{"compound": "MgNi4O8", "space_group": "R-3m, rhombohedral", "system": "temperature: 300, mass of: O, mass: 48.0", "method": "Boltzmann equation in r2SCAN+U, with O's mass set to 48", "remark": "without scattering by spins", "r2SCAN+U Boltzmann-transport lattice thermal conductivity κ_lat at 300 K, averaged over x, y and z, with the mass of one element artificially changed [W/mK]": 20.50, "largest principal value of the r2SCAN+U BTE lattice thermal conductivity tensor at 300 K after mass substitution on one element [W/mK]": 27.49, "r2SCAN+U BTE phonon thermal conductivity κph in the direction of poorest heat conduction at 300 K, with one element's atomic mass changed [W/mK]": 6.53, "ratio of highest to lowest directional lattice thermal conductivity at 300 K from the Boltzmann transport equation with r2SCAN+U and a modified atomic mass for one element": 4.21, "isotopically pure κ_lat at 300 K (orientational average, phonon BTE, r²SCAN+U, mass substitution on one element) [W/mK]": 20.94, "r²SCAN+U phonon BTE thermal conductivity in the a direction at 300 K with a modified mass for one atomic species [W/mK]": 27.49}